Calculated properties

1. layered hexagonal MgMoN₂: PET-OMAD-S (machine-learned potential) lowest optical phonon frequency at Γ (imaginary shown as negative) 123.4 cm-1, average linear thermal expansion coefficient at room temperature 5.742 ppm/°C, CTE perpendicular to c at room temperature 4.404 ppm/°C, αc at room temperature 8.416 ppm/°C, Gruneisen gamma at room temperature 1.489, isobaric heat capacity Cp at room temperature 67.44 J/(mol K)